Within HSE06 with spin–orbit coupling, electrons in zinc-blende MgSe [F-43m] is found to have a Seebeck coefficient at 600 K and a carrier concentration of 1e+18 cm⁻³ of -382 μV K⁻¹, a Seebeck coefficient at 600 K and a carrier concentration of 1e+19 cm⁻³ of -194 μV K⁻¹ and a Seebeck coefficient at 600 K and a carrier concentration of 1e+20 cm⁻³ of -62 μV K⁻¹. Within r2SCAN with spin–orbit coupling, holes in monoclinic Mg2TaN3 [C2/c] is found to have a Seebeck coefficient at 600 K and a carrier concentration of 1e+18 cm⁻³ of 543 μV K⁻¹, a Seebeck coefficient at 600 K and a carrier concentration of 1e+19 cm⁻³ of 346 μV K⁻¹, a Seebeck coefficient at 600 K and a carrier concentration of 1e+20 cm⁻³ of 165 μV K⁻¹ and a Seebeck coefficient at 600 K and a carrier concentration of 1e+21 cm⁻³ of 73 μV K⁻¹. Holes in rhombohedral ZnO [R3m] was studied in HSE06 with spin–orbit coupling, where its Seebeck coefficient at 600 K and a carrier concentration of 1e+18 cm⁻³ equals 745 μV K⁻¹, its Seebeck coefficient at 600 K and a carrier concentration of 1e+19 cm⁻³ equals 546 μV K⁻¹, its Seebeck coefficient at 600 K and a carrier concentration of 1e+20 cm⁻³ equals 350 μV K⁻¹ and its Seebeck coefficient at 600 K and a carrier concentration of 1e+21 cm⁻³ equals 166 μV K⁻¹. Electrons in antiperovskite Rb3AuO was studied in HSE06 with spin–orbit coupling, where its Seebeck coefficient at 600 K and a carrier concentration of 1e+18 cm⁻³ equals -569 μV K⁻¹, its Seebeck coefficient at 600 K and a carrier concentration of 1e+19 cm⁻³ equals -372 μV K⁻¹, its Seebeck coefficient at 600 K and a carrier concentration of 1e+20 cm⁻³ equals -186 μV K⁻¹ and its Seebeck coefficient at 600 K and a carrier concentration of 1e+21 cm⁻³ equals -59 μV K⁻¹. Holes in La2Mo2O9 [P1] was studied in HSE06 with spin–orbit coupling (remark: The holes are so heavy that they may hop rather than move in bands, which the calculation assumes), where its Seebeck coefficient at 600 K and a carrier concentration of 1e+18 cm⁻³ equals 794 μV K⁻¹, its Seebeck coefficient at 600 K and a carrier concentration of 1e+19 cm⁻³ equals 596 μV K⁻¹, its Seebeck coefficient at 600 K and a carrier concentration of 1e+20 cm⁻³ equals 397 μV K⁻¹ and its Seebeck coefficient at 600 K and a carrier concentration of 1e+21 cm⁻³ equals 198 μV K⁻¹. Electrons in Sc2SeS2 [Immm] was studied in HSE06 with spin–orbit coupling, where its Seebeck coefficient at 600 K and a carrier concentration of 1e+18 cm⁻³ equals -585 μV K⁻¹, its Seebeck coefficient at 600 K and a carrier concentration of 1e+19 cm⁻³ equals -390 μV K⁻¹, its Seebeck coefficient at 600 K and a carrier concentration of 1e+20 cm⁻³ equals -224 μV K⁻¹ and its Seebeck coefficient at 600 K and a carrier concentration of 1e+21 cm⁻³ equals -113 μV K⁻¹. Within r2SCAN with spin–orbit coupling, electrons in olivine-type CaYGaO4 is found to have a Seebeck coefficient at 600 K and a carrier concentration of 1e+18 cm⁻³ of -483 μV K⁻¹, a Seebeck coefficient at 600 K and a carrier concentration of 1e+19 cm⁻³ of -288 μV K⁻¹ and a Seebeck coefficient at 600 K and a carrier concentration of 1e+20 cm⁻³ of -118 μV K⁻¹. Within HSE06 with spin–orbit coupling, holes in monoclinic Bi2O2Se [C2/c] is found to have a Seebeck coefficient at 600 K and a carrier concentration of 1e+18 cm⁻³ of 752 μV K⁻¹, a Seebeck coefficient at 600 K and a carrier concentration of 1e+19 cm⁻³ of 554 μV K⁻¹, a Seebeck coefficient at 600 K and a carrier concentration of 1e+20 cm⁻³ of 358 μV K⁻¹ and a Seebeck coefficient at 600 K and a carrier concentration of 1e+21 cm⁻³ of 174 μV K⁻¹. Within r2SCAN with spin–orbit coupling, electrons in rhombohedral Cu3VTe3Se [R3m] (remark: The undoped crystal's own electrons and holes change the coefficient by 10 μV/K or more up to 10¹⁹ per cm³ at 600 K and up to 10²⁰ at 900 K, and the second set's often at heavier doping and lower temperature too. Those values, of which some even have their sign reversed, hang on the gap, and on giving electrons and holes the same relaxation time. r2SCAN usually makes a gap too narrow. HSE06 gives these bands a gap of 1.03 eV) is found to have a Seebeck coefficient at 600 K and a carrier concentration of 1e+18 cm⁻³ of -105 μV K⁻¹, a Seebeck coefficient at 600 K and a carrier concentration of 1e+19 cm⁻³ of -581 μV K⁻¹, a Seebeck coefficient at 600 K and a carrier concentration of 1e+20 cm⁻³ of -402 μV K⁻¹ and a Seebeck coefficient at 600 K and a carrier concentration of 1e+21 cm⁻³ of -212 μV K⁻¹. Electrons in orthorhombic Sr2LaGaO5 [Fmmm] was studied in HSE06 with spin–orbit coupling, where its Seebeck coefficient at 600 K and a carrier concentration of 1e+18 cm⁻³ equals -704 μV K⁻¹, its Seebeck coefficient at 600 K and a carrier concentration of 1e+19 cm⁻³ equals -506 μV K⁻¹, its Seebeck coefficient at 600 K and a carrier concentration of 1e+20 cm⁻³ equals -309 μV K⁻¹ and its Seebeck coefficient at 600 K and a carrier concentration of 1e+21 cm⁻³ equals -117 μV K⁻¹. Within r2SCAN with spin–orbit coupling, holes in orthorhombic Y2GeTaN5 [Cmc2_1] (remark: The undoped crystal's own electrons and holes change the coefficient by 10 μV/K or more up to 10¹⁸ per cm³ at 600 K and up to 10¹⁹ at 900 K, and the second set's often at heavier doping and lower temperature too. Those values, of which some even have their sign reversed, hang on the gap, and on giving electrons and holes the same relaxation time. r2SCAN usually makes a gap too narrow. HSE06 gives these bands a gap of 1.14 eV) is found to have a Seebeck coefficient at 600 K and a carrier concentration of 1e+18 cm⁻³ of 551 μV K⁻¹, a Seebeck coefficient at 600 K and a carrier concentration of 1e+19 cm⁻³ of 396 μV K⁻¹, a Seebeck coefficient at 600 K and a carrier concentration of 1e+20 cm⁻³ of 214 μV K⁻¹ and a Seebeck coefficient at 600 K and a carrier concentration of 1e+21 cm⁻³ of 85 μV K⁻¹. Electrons in tetragonal BaAg2SiSe4 [I-42m] was studied in r2SCAN with spin–orbit coupling (remark: The undoped crystal's own electrons and holes change the coefficient by 10 μV/K or more up to 10¹⁸ per cm³ at 900 K, and the second set's often at heavier doping and lower temperature too. Those values hang on the gap, and on giving electrons and holes the same relaxation time. r2SCAN usually makes a gap too narrow. HSE06 gives these bands a gap of 1.21 eV), where its Seebeck coefficient at 600 K and a carrier concentration of 1e+18 cm⁻³ equals -373 μV K⁻¹, its Seebeck coefficient at 600 K and a carrier concentration of 1e+19 cm⁻³ equals -187 μV K⁻¹ and its Seebeck coefficient at 600 K and a carrier concentration of 1e+20 cm⁻³ equals -61 μV K⁻¹. Within r2SCAN with spin–orbit coupling, holes in SrTa4O11 [P6322] is found to have a Seebeck coefficient at 600 K and a carrier concentration of 1e+18 cm⁻³ of 746 μV K⁻¹, a Seebeck coefficient at 600 K and a carrier concentration of 1e+19 cm⁻³ of 548 μV K⁻¹, a Seebeck coefficient at 600 K and a carrier concentration of 1e+20 cm⁻³ of 355 μV K⁻¹ and a Seebeck coefficient at 600 K and a carrier concentration of 1e+21 cm⁻³ of 186 μV K⁻¹. Within r2SCAN with spin–orbit coupling, electrons in AgAuF4 [I4/mcm] (remark: The undoped crystal's own electrons and holes change the coefficient by 10 μV/K or more up to 10¹⁸ per cm³ at 900 K, and the second set's often at heavier doping and lower temperature too. Those values hang on the gap, and on giving electrons and holes the same relaxation time. r2SCAN usually makes a gap too narrow. HSE06 gives these bands a gap of 2.66 eV) is found to have a Seebeck coefficient at 600 K and a carrier concentration of 1e+18 cm⁻³ of -744 μV K⁻¹, a Seebeck coefficient at 600 K and a carrier concentration of 1e+19 cm⁻³ of -546 μV K⁻¹, a Seebeck coefficient at 600 K and a carrier concentration of 1e+20 cm⁻³ of -350 μV K⁻¹ and a Seebeck coefficient at 600 K and a carrier concentration of 1e+21 cm⁻³ of -168 μV K⁻¹. Electrons in monoclinic Sr2SiS4 [P2_1/m] was studied in r2SCAN with spin–orbit coupling, where its Seebeck coefficient at 600 K and a carrier concentration of 1e+18 cm⁻³ equals -585 μV K⁻¹, its Seebeck coefficient at 600 K and a carrier concentration of 1e+19 cm⁻³ equals -388 μV K⁻¹, its Seebeck coefficient at 600 K and a carrier concentration of 1e+20 cm⁻³ equals -200 μV K⁻¹ and its Seebeck coefficient at 600 K and a carrier concentration of 1e+21 cm⁻³ equals -69 μV K⁻¹. Within r2SCAN with spin–orbit coupling, electrons in tetragonal Na3PaF8 [I4/mmm] (remark: The electrons are so heavy that they may hop rather than move in bands, which the calculation assumes) is found to have a Seebeck coefficient at 600 K and a carrier concentration of 1e+18 cm⁻³ of -860 μV K⁻¹, a Seebeck coefficient at 600 K and a carrier concentration of 1e+19 cm⁻³ of -661 μV K⁻¹, a Seebeck coefficient at 600 K and a carrier concentration of 1e+20 cm⁻³ of -463 μV K⁻¹ and a Seebeck coefficient at 600 K and a carrier concentration of 1e+21 cm⁻³ of -261 μV K⁻¹. Holes in cubic MgF2 [Pa-3] was studied in HSE06 with spin–orbit coupling (remark: The holes are so heavy that they may hop rather than move in bands, which the calculation assumes), where its Seebeck coefficient at 600 K and a carrier concentration of 1e+18 cm⁻³ equals 894 μV K⁻¹, its Seebeck coefficient at 600 K and a carrier concentration of 1e+19 cm⁻³ equals 695 μV K⁻¹, its Seebeck coefficient at 600 K and a carrier concentration of 1e+20 cm⁻³ equals 497 μV K⁻¹ and its Seebeck coefficient at 600 K and a carrier concentration of 1e+21 cm⁻³ equals 300 μV K⁻¹. Within r2SCAN with spin–orbit coupling, electrons in Cu2O3 [Fdd2] (remark: The undoped crystal's own electrons and holes change the coefficient by 10 μV/K or more up to 10¹⁸ per cm³ at 300 K, up to 10²⁰ at 600 K and up to 10²⁰ at 900 K, and the second set's often at heavier doping and lower temperature too. Those values hang on the gap, and on giving electrons and holes the same relaxation time. r2SCAN usually makes a gap too narrow. HSE06 gives these bands a gap of 1.52 eV) is found to have a Seebeck coefficient at 600 K and a carrier concentration of 1e+18 cm⁻³ of -318 μV K⁻¹, a Seebeck coefficient at 600 K and a carrier concentration of 1e+19 cm⁻³ of -330 μV K⁻¹, a Seebeck coefficient at 600 K and a carrier concentration of 1e+20 cm⁻³ of -300 μV K⁻¹ and a Seebeck coefficient at 600 K and a carrier concentration of 1e+21 cm⁻³ of -129 μV K⁻¹. Within r2SCAN with spin–orbit coupling, electrons in InVO4 [I41/amd] is found to have a Seebeck coefficient at 600 K and a carrier concentration of 1e+18 cm⁻³ of -752 μV K⁻¹, a Seebeck coefficient at 600 K and a carrier concentration of 1e+19 cm⁻³ of -554 μV K⁻¹, a Seebeck coefficient at 600 K and a carrier concentration of 1e+20 cm⁻³ of -356 μV K⁻¹ and a Seebeck coefficient at 600 K and a carrier concentration of 1e+21 cm⁻³ of -165 μV K⁻¹. Holes in hexagonal BaSb [P-62m] was studied in HSE06 with spin–orbit coupling, where its Seebeck coefficient at 600 K and a carrier concentration of 1e+18 cm⁻³ equals 320 μV K⁻¹, its Seebeck coefficient at 600 K and a carrier concentration of 1e+19 cm⁻³ equals 318 μV K⁻¹ and its Seebeck coefficient at 600 K and a carrier concentration of 1e+20 cm⁻³ equals 145 μV K⁻¹. Holes in orthorhombic Ca5Al2Sb6 [Pbam] was studied in r2SCAN with spin–orbit coupling (remark: The undoped crystal's own electrons and holes change the coefficient by 10 μV/K or more up to 10¹⁹ per cm³ at 600 K and up to 10²⁰ at 900 K, and the second set's often at heavier doping and lower temperature too. Those values hang on the gap, and on giving electrons and holes the same relaxation time. r2SCAN usually makes a gap too narrow. HSE06 gives these bands a gap of 0.55 eV), where its Seebeck coefficient at 600 K and a carrier concentration of 1e+18 cm⁻³ equals 58 μV K⁻¹, its Seebeck coefficient at 600 K and a carrier concentration of 1e+19 cm⁻³ equals 300 μV K⁻¹, its Seebeck coefficient at 600 K and a carrier concentration of 1e+20 cm⁻³ equals 194 μV K⁻¹ and its Seebeck coefficient at 600 K and a carrier concentration of 1e+21 cm⁻³ equals 23 μV K⁻¹. Holes in monoclinic NiN2Se2 [C2/m] was studied in r2SCAN with spin–orbit coupling (remark: The undoped crystal's own electrons and holes change the coefficient by 10 μV/K or more up to 10²⁰ per cm³ at 300 K, up to 10²⁰ at 600 K and up to 10²⁰ at 900 K, and the second set's often at heavier doping and lower temperature too. Those values, of which some even have their sign reversed, hang on the gap, and on giving electrons and holes the same relaxation time. r2SCAN usually makes a gap too narrow. HSE06 gives these bands a gap of 0.30 eV), where its Seebeck coefficient at 600 K and a carrier concentration of 1e+18 cm⁻³ equals -75 μV K⁻¹, its Seebeck coefficient at 600 K and a carrier concentration of 1e+19 cm⁻³ equals -68 μV K⁻¹, its Seebeck coefficient at 600 K and a carrier concentration of 1e+20 cm⁻³ equals -8 μV K⁻¹ and its Seebeck coefficient at 600 K and a carrier concentration of 1e+21 cm⁻³ equals 45 μV K⁻¹. Holes in monoclinic Zr2TeS3 [C2/m] was studied in r2SCAN with spin–orbit coupling (remark: The undoped crystal's own electrons and holes change the coefficient by 10 μV/K or more up to 10¹⁹ per cm³ at 300 K, up to 10²⁰ at 600 K and up to 10²⁰ at 900 K, and the second set's often at heavier doping and lower temperature too. Those values hang on the gap, and on giving electrons and holes the same relaxation time. r2SCAN usually makes a gap too narrow. HSE06 gives these bands a gap of 0.39 eV), where its Seebeck coefficient at 600 K and a carrier concentration of 1e+18 cm⁻³ equals 86 μV K⁻¹, its Seebeck coefficient at 600 K and a carrier concentration of 1e+19 cm⁻³ equals 103 μV K⁻¹ and its Seebeck coefficient at 600 K and a carrier concentration of 1e+20 cm⁻³ equals 122 μV K⁻¹. Within HSE06 with spin–orbit coupling, holes in scheelite-type AgTcO4 is found to have a Seebeck coefficient at 600 K and a carrier concentration of 1e+18 cm⁻³ of 823 μV K⁻¹, a Seebeck coefficient at 600 K and a carrier concentration of 1e+19 cm⁻³ of 625 μV K⁻¹, a Seebeck coefficient at 600 K and a carrier concentration of 1e+20 cm⁻³ of 426 μV K⁻¹ and a Seebeck coefficient at 600 K and a carrier concentration of 1e+21 cm⁻³ of 227 μV K⁻¹.